CaAl2Si2-type BaMg2As2 in P-3m1, Ba vacancy
functional: r²SCAN+rVV10 with HSE06 band edges
remark: further charges may be stable
zero-phonon line (ZPL) for electron capture at q = -1: 1.16 eV

Sr2CoTaO6 in Fm-3m, Ta on Co's site
functional: r²SCAN with HSE06 band edges
remark: further charges may be stable
ZPL energy for hole capture by the +1 charge state: 3.48 eV
relaxation energy for hole capture in charge state +1: 0.65 eV
mean phonon energy of the q → q + 1 hole-capture transition with q = +1: 90 meV
Huang–Rhys factor S (lower bound, hole capture, q = +1): 7.2
classical hole capture barrier from the configuration coordinate diagram (initial charge +1): 3.11 eV
PL band maximum ħω_max for radiative capture of a VBM hole in charge state +1: 2.84 eV

SrSi7N10 in Pc, interstitial Si
functional: r²SCAN with HSE06 band edges
ZPL energy for hole capture by the +1 charge state: 2.80 eV
relaxation energy for hole capture in charge state +1: 1.07 eV
PL band maximum ħω_max for radiative capture of a VBM hole in charge state +1: 1.73 eV
emission bandwidth at 300 K for hole capture by a center of charge +1: 0.67 eV

Na2Ta4O11 in R-3c, N on O's site, site 18e at 0.75 0 0.25
functional: r²SCAN with HSE06 band edges
remark: further charges may be stable
zero-phonon line (ZPL) for electron capture at q = 0: 3.00 eV
reorganization energy for electron capture by the q = 0 defect: 1.16 eV
avg. phonon energy (e⁻ capture at q = 0): 56 meV
lower bound on the Huang–Rhys factor S for electron capture in charge state 0: 20.6
classical activation energy for non-radiative electron capture by a centre of charge 0: 0.74 eV
PL peak position for radiative electron capture by the 0 charge state: 1.84 eV

K2GeSe3 in P-1, N on Se's site, site 2i at 0.28 0.96 0.47
functional: r²SCAN+rVV10 with HSE06 band edges
zero-phonon line (ZPL) for electron capture at q = 0: 1.53 eV
reorganization energy for electron capture by the q = 0 defect: 0.65 eV
avg. phonon energy (e⁻ capture at q = 0): 35 meV
lower bound on the Huang–Rhys factor S for electron capture in charge state 0: 18.4
classical activation energy for non-radiative electron capture by a centre of charge 0: 0.30 eV
PL peak position for radiative electron capture by the 0 charge state: 0.88 eV

monoclinic Bi2PdZrO6 in C2, substitutional Mn on the Zr site
functional: r²SCAN with HSE06 band edges
remark: further charges may be stable; Its formation energy is below zero at every Fermi level, so either the crystal takes up this defect in bulk, or a competing phase that would limit it isn't listed
ZPL energy for hole capture by the -1 charge state: 1.60 eV
relaxation energy for hole capture in charge state -1: 0.63 eV
mean phonon energy of the q → q + 1 hole-capture transition with q = -1: 45 meV
Huang–Rhys factor S (lower bound, hole capture, q = -1): 14.1
classical hole capture barrier from the configuration coordinate diagram (initial charge -1): 0.37 eV
PL band maximum ħω_max for radiative capture of a VBM hole in charge state -1: 0.97 eV

2H-molybdenum(IV) sulfide in P63/mmc, substitutional Bi on the S site
functional: HSE
zero-phonon line (ZPL) for electron capture at q = 0: 1.21 eV
reorganization energy for electron capture by the q = 0 defect: 0.09 eV
avg. phonon energy (e⁻ capture at q = 0): 25 meV
lower bound on the Huang–Rhys factor S for electron capture in charge state 0: 3.5
classical activation energy for non-radiative electron capture by a centre of charge 0: 3.52 eV
PL peak position for radiative electron capture by the 0 charge state: 1.12 eV

triclinic ZnGa3ON3 in P1, substitutional Mn on the Zn site, 1a site at (0.49, 0.5, 0.5)
functional: r²SCAN with HSE06 band edges
ZPL energy for hole capture by the 0 charge state: 1.38 eV
relaxation energy for hole capture in charge state 0: 0.53 eV
mean phonon energy of the q → q + 1 hole-capture transition with q = 0: 61 meV
Huang–Rhys factor S (lower bound, hole capture, q = 0): 8.6
classical hole capture barrier from the configuration coordinate diagram (initial charge 0): 0.35 eV
PL band maximum ħω_max for radiative capture of a VBM hole in charge state 0: 0.85 eV

MgHgO2 in R-3m, N on O's site
functional: r²SCAN with HSE06 band edges
ZPL energy for hole capture by the -1 charge state: 2.40 eV
relaxation energy for hole capture in charge state -1: 0.52 eV
mean phonon energy of the q → q + 1 hole-capture transition with q = -1: 52 meV
Huang–Rhys factor S (lower bound, hole capture, q = -1): 10.0
classical hole capture barrier from the configuration coordinate diagram (initial charge -1): 1.72 eV
PL band maximum ħω_max for radiative capture of a VBM hole in charge state -1: 1.88 eV

wurtzite aluminum nitride in P63mc, substitutional Ag on the Al site
functional: HSE
zero-phonon line (ZPL) for electron capture at q = -1: 3.11 eV
reorganization energy for electron capture by the q = -1 defect: 0.60 eV
avg. phonon energy (e⁻ capture at q = -1): 76 meV
lower bound on the Huang–Rhys factor S for electron capture in charge state -1: 7.9
classical activation energy for non-radiative electron capture by a centre of charge -1: 2.60 eV
PL peak position for radiative electron capture by the -1 charge state: 2.50 eV

stannite-type CuZn2GaSe4, Se vacancy defect
functional: r²SCAN with HSE06 band edges
zero-phonon line (ZPL) for electron capture at q = +2: 1.09 eV
classical activation energy for non-radiative electron capture by a centre of charge +2: 0.00 eV

alpha-calcium pentafluoroaluminate, substitutional Mg on the Al site
functional: r²SCAN with HSE06 band edges
remark: further charges may be stable
zero-phonon line (ZPL) for electron capture at q = 0: 6.35 eV
reorganization energy for electron capture by the q = 0 defect: 2.36 eV
avg. phonon energy (e⁻ capture at q = 0): 56 meV
lower bound on the Huang–Rhys factor S for electron capture in charge state 0: 42.5
classical activation energy for non-radiative electron capture by a centre of charge 0: 1.69 eV
PL peak position for radiative electron capture by the 0 charge state: 3.99 eV

Sr2ZnP2 in Cmc21, C on P's site, site 4a at 0 0.17 0.72
functional: r²SCAN+rVV10 with HSE06 band edges
zero-phonon line (ZPL) for electron capture at q = 0: 1.12 eV
reorganization energy for electron capture by the q = 0 defect: 0.36 eV
avg. phonon energy (e⁻ capture at q = 0): 23 meV
lower bound on the Huang–Rhys factor S for electron capture in charge state 0: 15.4
classical activation energy for non-radiative electron capture by a centre of charge 0: 0.40 eV
PL peak position for radiative electron capture by the 0 charge state: 0.76 eV

rhombohedral Sr6ScAl(BO3)6 in R-3, substitutional La on the Sr site
functional: r²SCAN with HSE06 band edges
remark: further charges may be stable
ZPL energy for hole capture by the 0 charge state: 5.71 eV
relaxation energy for hole capture in charge state 0: 1.74 eV
mean phonon energy of the q → q + 1 hole-capture transition with q = 0: 89 meV
Huang–Rhys factor S (lower bound, hole capture, q = 0): 19.5
classical hole capture barrier from the configuration coordinate diagram (initial charge 0): 2.25 eV
PL band maximum ħω_max for radiative capture of a VBM hole in charge state 0: 3.97 eV

CdGa4P4S in R3m, S vacancy
functional: r²SCAN with HSE06 band edges
remark: further charges may be stable
ZPL energy for hole capture by the -1 charge state: 1.46 eV
relaxation energy for hole capture in charge state -1: 0.16 eV
mean phonon energy of the q → q + 1 hole-capture transition with q = -1: 30 meV
Huang–Rhys factor S (lower bound, hole capture, q = -1): 5.3
classical hole capture barrier from the configuration coordinate diagram (initial charge -1): 2.68 eV
PL band maximum ħω_max for radiative capture of a VBM hole in charge state -1: 1.30 eV

orthorhombic bismuth metasilicate in Cmc21, O interstitial
functional: r²SCAN with HSE06 band edges
remark: further charges may be stable
zero-phonon line (ZPL) for electron capture at q = -1: 2.32 eV
reorganization energy for electron capture by the q = -1 defect: 1.39 eV
avg. phonon energy (e⁻ capture at q = -1): 59 meV
classical activation energy for non-radiative electron capture by a centre of charge -1: 0.16 eV
PL peak position for radiative electron capture by the -1 charge state: 0.93 eV
emission bandwidth at 300 K for electron capture by a center of charge -1: 0.75 eV

xenotime-type holmium orthoarsenate, Ho interstitial
functional: r²SCAN with HSE06 band edges
ZPL energy for hole capture by the -1 charge state: 4.26 eV
relaxation energy for hole capture in charge state -1: 1.75 eV
mean phonon energy of the q → q + 1 hole-capture transition with q = -1: 31 meV
classical hole capture barrier from the configuration coordinate diagram (initial charge -1): 0.90 eV
PL band maximum ħω_max for radiative capture of a VBM hole in charge state -1: 2.51 eV
emission bandwidth at 300 K for hole capture by a center of charge -1: 0.75 eV

triclinic antimony(III) sulfide in P-1, Sb on the S site, Wyckoff 2i, at 0.28 0.43 0.61 in direct coordinates
functional: r²SCAN+rVV10 with HSE06 band edges
ZPL energy for hole capture by the -1 charge state: 1.28 eV
relaxation energy for hole capture in charge state -1: 0.43 eV
mean phonon energy of the q → q + 1 hole-capture transition with q = -1: 17 meV
Huang–Rhys factor S (lower bound, hole capture, q = -1): 25.8
classical hole capture barrier from the configuration coordinate diagram (initial charge -1): 0.43 eV
PL band maximum ħω_max for radiative capture of a VBM hole in charge state -1: 0.86 eV

BaSi7N10 in Pc, N on Si's site, site 2a at 0.42 0.03 0.34
functional: r²SCAN with HSE06 band edges
remark: further charges may be stable
ZPL energy for hole capture by the -2 charge state: 3.31 eV
relaxation energy for hole capture in charge state -2: 1.35 eV
mean phonon energy of the q → q + 1 hole-capture transition with q = -2: 90 meV
Huang–Rhys factor S (lower bound, hole capture, q = -2): 15.1
classical hole capture barrier from the configuration coordinate diagram (initial charge -2): 0.70 eV
PL band maximum ħω_max for radiative capture of a VBM hole in charge state -2: 1.95 eV

SrCu2O2 in I41/amd, N on O's site
functional: r²SCAN with HSE06 band edges
remark: further charges may be stable
zero-phonon line (ZPL) for electron capture at q = 0: 1.78 eV
reorganization energy for electron capture by the q = 0 defect: 0.40 eV
avg. phonon energy (e⁻ capture at q = 0): 45 meV
lower bound on the Huang–Rhys factor S for electron capture in charge state 0: 8.9
classical activation energy for non-radiative electron capture by a centre of charge 0: 1.19 eV
PL peak position for radiative electron capture by the 0 charge state: 1.38 eV

Ba2Y2O5 in C2/m, interstitial O
functional: r²SCAN with HSE06 band edges
remark: further charges may be stable
zero-phonon line (ZPL) for electron capture at q = -1: 2.35 eV
reorganization energy for electron capture by the q = -1 defect: 1.48 eV
avg. phonon energy (e⁻ capture at q = -1): 62 meV
lower bound on the Huang–Rhys factor S for electron capture in charge state -1: 24.0
PL peak position for radiative electron capture by the -1 charge state: 0.87 eV

triclinic MgMoO4·H2O in P-1, H vacancy defect, Wyckoff 2i, at 0.42 0.91 0.81 in direct coordinates
functional: r²SCAN with HSE06 band edges
zero-phonon line (ZPL) for electron capture at q = 0: 3.41 eV
reorganization energy for electron capture by the q = 0 defect: 2.14 eV
avg. phonon energy (e⁻ capture at q = 0): 69 meV
classical activation energy for non-radiative electron capture by a centre of charge 0: 0.19 eV
PL peak position for radiative electron capture by the 0 charge state: 1.28 eV
emission bandwidth at 300 K for electron capture by a center of charge 0: 0.97 eV

NbSeCl3 in P2/c, Cl vacancy, site 4g at 0.36 0.29 0.07
functional: r²SCAN+rVV10 with HSE06 band edges
zero-phonon line (ZPL) for electron capture at q = +1: 1.06 eV
reorganization energy for electron capture by the q = +1 defect: 0.25 eV
avg. phonon energy (e⁻ capture at q = +1): 30 meV
lower bound on the Huang–Rhys factor S for electron capture in charge state +1: 8.3
classical activation energy for non-radiative electron capture by a centre of charge +1: 0.64 eV
PL peak position for radiative electron capture by the +1 charge state: 0.80 eV

TmAcWO6 in P312, Gd on Ac's site
functional: r²SCAN with HSE06 band edges
remark: further charges may be stable
zero-phonon line (ZPL) for electron capture at q = +1: 3.68 eV
reorganization energy for electron capture by the q = +1 defect: 1.49 eV
avg. phonon energy (e⁻ capture at q = +1): 40 meV
lower bound on the Huang–Rhys factor S for electron capture in charge state +1: 36.8
classical activation energy for non-radiative electron capture by a centre of charge +1: 0.80 eV
PL peak position for radiative electron capture by the +1 charge state: 2.19 eV

benitoite-type BaSi4O9, O vacancy defect, 12l Wyckoff site, x = 0.11, y = 0.44, z = 0.11
functional: r²SCAN with HSE06 band edges
remark: further charges may be stable
zero-phonon line (ZPL) for electron capture at q = +1: 3.19 eV
reorganization energy for electron capture by the q = +1 defect: 1.78 eV
avg. phonon energy (e⁻ capture at q = +1): 72 meV
lower bound on the Huang–Rhys factor S for electron capture in charge state +1: 24.9
classical activation energy for non-radiative electron capture by a centre of charge +1: 0.28 eV
PL peak position for radiative electron capture by the +1 charge state: 1.41 eV

triclinic lutetium pyrogermanate in P-1, Lu on the Ge site, Wyckoff 2i, at 0.23 0.94 0.35 in direct coordinates
functional: r²SCAN with HSE06 band edges
zero-phonon line (ZPL) for electron capture at q = 0: 3.55 eV
reorganization energy for electron capture by the q = 0 defect: 1.26 eV
avg. phonon energy (e⁻ capture at q = 0): 58 meV
lower bound on the Huang–Rhys factor S for electron capture in charge state 0: 21.7
classical activation energy for non-radiative electron capture by a centre of charge 0: 1.05 eV
PL peak position for radiative electron capture by the 0 charge state: 2.30 eV

hexagonal silicon carbide in P63mc, C vacancy defect, 2a site at (0, 0, 0.17)
functional: r²SCAN with HSE06 band edges
remark: further charges may be stable
ZPL energy for hole capture by the +1 charge state: 1.54 eV
relaxation energy for hole capture in charge state +1: 0.34 eV
mean phonon energy of the q → q + 1 hole-capture transition with q = +1: 52 meV
Huang–Rhys factor S (lower bound, hole capture, q = +1): 6.5
classical hole capture barrier from the configuration coordinate diagram (initial charge +1): 1.08 eV
PL band maximum ħω_max for radiative capture of a VBM hole in charge state +1: 1.21 eV

orthorhombic SrLaInO4 in Pca21, substitutional N on the O site, 4a site at (0.03, 0.95, 0.69)
functional: r²SCAN with HSE06 band edges
remark: further charges may be stable
zero-phonon line (ZPL) for electron capture at q = 0: 2.51 eV
avg. phonon energy (e⁻ capture at q = 0): 50 meV
PL peak position for radiative electron capture by the 0 charge state: 1.53 eV

hexagonal molybdic oxide in P63/m, substitutional W on the Mo site
functional: r²SCAN with HSE06 band edges
remark: further charges may be stable
zero-phonon line (ZPL) for electron capture at q = +1: 3.36 eV
reorganization energy for electron capture by the q = +1 defect: 1.12 eV
avg. phonon energy (e⁻ capture at q = +1): 62 meV
lower bound on the Huang–Rhys factor S for electron capture in charge state +1: 18.0
classical activation energy for non-radiative electron capture by a centre of charge +1: 1.13 eV
PL peak position for radiative electron capture by the +1 charge state: 2.25 eV

ZnAlAsSe in R3m, As vacancy
functional: r²SCAN with HSE06 band edges
remark: further charges may be stable
zero-phonon line (ZPL) for electron capture at q = 0: 1.23 eV
reorganization energy for electron capture by the q = 0 defect: 0.91 eV

2H-tungsten diselenide in P63/mmc, W on the Se site
functional: r²SCAN+rVV10 with HSE06 band edges
remark: further charges may be stable
zero-phonon line (ZPL) for electron capture at q = +1: 0.80 eV
reorganization energy for electron capture by the q = +1 defect: 0.06 eV
PL peak position for radiative electron capture by the +1 charge state: 0.74 eV
emission bandwidth at 300 K for electron capture by a center of charge +1: 0.13 eV

orthorhombic Ga2AlN3 in Imm2, N interstitial
functional: r²SCAN with HSE06 band edges
ZPL energy for hole capture by the 0 charge state: 2.37 eV
relaxation energy for hole capture in charge state 0: 1.55 eV